Computed values

formula  space group  method  result
tetragonal MgSbZr  I4/mmm, no. 139  PET-OMat-S (machine-learned potential)  unit-cell volume 282.9 Å³; number of atoms in the cell 12
orthorhombic Al₃AsN₂  Cmc2₁, no. 36  DFT (r2SCAN)  conventional cell volume 321.7 Å³; number of atoms in the cell 24
orthorhombic FNiO₂  C222₁, no. 20  DFT (PBEsol)  unit cell volume 149.7 Å³; number of atoms in the cell 16
tetragonal C₂Co₂Sc  I4/mmm, no. 139  DFT (r2SCAN)  cell volume 91.10 Å³; number of atoms in the cell 10
monoclinic Bi₂Rh  P2₁/c, no. 14  r²SCAN+rVV10  unit-cell volume 292.8 Å³; number of atoms in the cell 12; volume per atom 24.40 Å³
spinel Sn3N4  Fd-3m  revPBE  conventional cell volume (56 atoms) 768.4 Å³
orthorhombic SSeSi  Ima2, no. 46  SevenNet-0+D3(BJ) (machine-learned potential)  unit cell volume (12 atoms) 302.2 Å³
tetragonal strontium gallium tantalate (Sr₂GaTaO₆)  I4/m, no. 87  DFT (PBEsol)  cell volume V (20 atoms) 243.2 Å³; volume per atom 12.16 Å³
orthorhombic lithium orthothioborate (Li₃BS₃)  Pnma, no. 62  DFT (r2SCAN)  cell volume V (28 atoms) 505.4 Å³
cubic AuCuInY  F4̄3m, no. 216  DFT (PBEsol)  volume of the unit cell 305.0 Å³; number of formula units Z 4; volume per atom 19.06 Å³
full-Heusler Co₂MnSb  -  DFT (PBEsol)  volume of the unit cell (16 atoms) 208.5 Å³
tetragonal Cs₄F₄Hg  I4/mmm, no. 139  r²SCAN+rVV10  cell volume V 508.3 Å³; number of atoms in the cell 18
BaNiSO  Cmcm  hybrid DFT (HSE06)  unit cell volume 299.1 Å³; number of atoms in the cell 16; volume per atom 18.70 Å³
monoclinic Cl₆Cs₃Mn  P2₁/c, no. 14  DFT (PBE)  cell volume V (20 atoms) 725.4 Å³
trigonal TaTe₄Zr  P3̄m1, no. 164  r²SCAN+D4  unit cell volume 176.1 Å³; number of formula units Z 1
rhombohedral Hf₈Zr₃  R3̄m, no. 166  DFT (r2SCAN)  unit cell volume (hexagonal axes) 748.1 Å³; number of atoms in the cell 33; volume per atom 22.67 Å³